1. triclinic ordered In0.5Ga0.5S (space group P-1): r²SCAN+rVV10 mh* along the heaviest direction 1.79 m_e, VB1–VB2 splitting at the VBM 1.30 eV, minimum energy separation to the next conduction band for states near the CBM 0.22 eV, smallest energy separation to the next band among states near the valence band maximum 0.91 eV, mean in-plane effective mass of holes mh* 0.42 m_e
2. Zn2SbI (space group I-42d): r²SCAN+rVV10 mh* along the heaviest direction 0.86 m_e, VB1–VB2 splitting at the VBM 0.39 eV, minimum energy separation to the next conduction band for states near the CBM 0.77 eV, smallest energy separation to the next band among states near the valence band maximum 0.00 eV, abs(Ec↑ − Ec↓) 0.00 eV, absolute VBM offset between spin channels 0.00 eV
3. monoclinic Hg2MoO4 (space group P2/c): r²SCAN+rVV10 mh* along the heaviest direction 3.68 m_e, VB1–VB2 splitting at the VBM 0.20 eV, minimum energy separation to the next conduction band for states near the CBM 0.85 eV, smallest energy separation to the next band among states near the valence band maximum 0.06 eV, abs(Ec↑ − Ec↓) 0.00 eV, absolute VBM offset between spin channels 0.00 eV
4. monoclinic RhPoBr (space group C2/m): r²SCAN+rVV10 mh* along the heaviest direction 2.14 m_e, VB1–VB2 splitting at the VBM 0.49 eV, minimum energy separation to the next conduction band for states near the CBM 0.37 eV, smallest energy separation to the next band among states near the valence band maximum 0.32 eV, mean conduction-band effective mass parallel to the layers 0.36 m_e